CaAg2PdF6 in C2/m, no. 12, valence-band holes
functional: r2SCAN+SOC
remark: The undoped crystal's own electrons and holes change the coefficient by 10 μV/K or more up to 10¹⁸ per cm³ at 900 K, and the second set's often at heavier doping and lower temperature too. Those values hang on the gap, and on giving electrons and holes the same relaxation time. r2SCAN usually makes a gap too narrow. HSE06 gives these bands a gap of 3.35 eV; The holes are so heavy that they may hop rather than move in bands, which the calculation assumes
Seebeck coefficient α for a doping density of 1e+18/cm³ at 300 K: 780 uV/K
Seebeck coefficient α for a doping density of 1e+19/cm³ at 300 K: 582 uV/K
Seebeck coefficient α for a doping density of 1e+20/cm³ at 300 K: 383 uV/K
Seebeck coefficient α for a doping density of 1e+21/cm³ at 300 K: 182 uV/K

Li5Cu(PO4)2 in Pm, no. 6
functional: r2SCAN+U
mass per unit volume: 3.03 g/cm^3
decomposition energy (negative if stable): 10 meV/atom

Ba2Sr4Bi3F2 in I4/mmm, no. 139
functional: r2SCAN+rVV10
number of electrons in occupied 2p states per F atom: 5.8
centroid of the occupied F 2p PDOS (E_F = 0): -8.40 eV

lead selenite in P2_1/m, no. 11
functional: DFT (r2SCAN)
valence band DOS mass: 2.8 m_0
valence-band effective DOS at 300 K: 1.2e+20 cm^-3
energy separation ΔE to the next valence band: 0.26 eV

Mg3TiPt4 in Pmma
functional: DFT (r2SCAN)
avg. Bader charge (Mg): 1.62 e
avg. Bader charge (Ti): 1.60 e
avg. Bader charge (Pt): -1.62 e

Zr5C3As2 in R-3m
functional: DFT (r2SCAN)
average Bader volume of Zr: 12.7 Å³
average Bader volume of C: 15.6 Å³
average Bader volume of As: 23.8 Å³

ferroelectric orthorhombic hafnium oxide, Lu substituting for Hf
functional: hybrid DFT (HSE06)
remark: the host may rearrange around Lu_Hf(+1)
magnetic moment (q = +1): 2 μ_B

ordered Mg0.2Cd0.8Se in P3m1, no. 156
functional: DFT (r2SCAN)
modulus of elasticity in shear: 15 GPa
Young's modulus E: 42 GPa

AgCuGeF6 in P-31c
functional: DFT (r2SCAN)
mass per unit volume: 4.77 g/cm^3

RbTlZnBr4 in P2_1/m, no. 11
functional: r2SCAN+rVV10 shifted to the HSE06 gap
direct absorption onset at α = 1 μm⁻¹: 4.88 eV
calculated excess of the optical onset over the energy gap: 0.13 eV
direct absorption onset at α = 10 μm⁻¹: 5.14 eV
direct-transition absorption coefficient α(589 nm): 0.00 per μm
ideal PCE at 0.5 μm absorber thickness (direct transitions only): 0.0 %

WSSe in Pnma, no. 62, nanosheet, 1 layer
functional: rev-vdW-DF2
surface ionization energy: 5.5 eV

Ca2LaGa6 in P6/mmm
functional: PET-MAD-S 1.6 (machine-learned potential)
elastic modulus C44: 28.16 GPa
Poisson's ratio (Voigt–Reuss–Hill average): 0.251
v_L (polycrystal): 4.421 km s⁻¹
transverse acoustic velocity v_T in polycrystalline form: 2.551 km s⁻¹
Debye temperature from elastic wave velocities: 296.2 K

V2O3(OH)2 in C2/m, no. 12
functional: r2SCAN+U+rVV10
elastic tensor component C11: 194 GPa
elastic tensor component C12: 105 GPa
elastic tensor component C13: 57.4 GPa
elastic tensor component C22: 261 GPa
elastic tensor component C23: 23.1 GPa
elastic tensor component C33: 147 GPa

Nb2Mn4Si5 in Ibam
functional: DFT (r2SCAN)
elastic tensor component C44: 90.7 GPa
elastic tensor component C55: 67.5 GPa
elastic tensor component C66: 116 GPa

KSc5S8 in C2/m, no. 12
functional: DFT (r2SCAN)
electron effective mass along [010]: 0.71 m_0
m_e* at 4° from a: 1.6 m_0
electron effective mass along a direction 4° from the reciprocal axis c*: 5.0 m_0

CaZn5Te6 in P-31m, no. 162
functional: TM
near-Fermi-level density of states (DOS, window half-width ≈ 0.4 eV): 0.325 states/eV per atom

Cs2PuBr4 in I4/mmm, no. 139
functional: r2SCAN+rVV10
average volume per atom: 43 Å³/atom

K2CaMgP2 in P-4m2, no. 115
functional: TASK
remark: doubtful
directionally averaged hole effective mass (harmonic mean): 2.750 m_0

β-SrCN2 in R-3m, Na on Sr's site, in the growth that favours it most
functional: r2SCAN with HSE06 band edges
remark: further charges may be stable
defect formation energy at the valence band maximum (q = 0): 2.41 eV
defect formation energy at the valence band maximum (q = -1): 3.52 eV

SrLaPSe in R3m, no. 160
functional: r2SCAN and r2SCAN+rVV10
remark: signs depend on the cell's orientation
r51 (ionic): -1.89 pm/V
r33 (ionic): -1.95 pm/V
r13 (ionic): -1.74 pm/V
r22 (ionic): 0.14 pm/V

Ba3Sc4O9 in R-3
functional: DFT (r2SCAN)
S11 + S12 at 0 K: 3.32 1/TPa
S13 at 0 K: -0.70 1/TPa
S33 at 0 K: 3.94 1/TPa

URuH5 in Immm, no. 71
functional: DFT (r2SCAN)
worst-axis resistivity scaling figure of merit ρ_0 × λ: 335 ×10⁻¹⁶ Ω m²

titanium digermanide in P6_222, no. 180
functional: DFT (r2SCAN)
modulus of elasticity in shear: 100 GPa
Young's modulus E: 236 GPa

CsLiGa2H8 in R-3
functional: DFT (r2SCAN)
E_hull: 12 meV/atom
E_coh per atom: 2.43 eV/atom
mass per unit volume: 2.61 g/cm^3